According to PBEsol+D3(BJ), Cu2CdSnS2TeSe (P1) (remark: doubtful: it includes the strain energy of another functional's geometry) has a mixing enthalpy with respect to C2 Cu2CdSnS2Se2 and C2 Cu2CdSnS2Te2 of 5.336 meV atom⁻¹.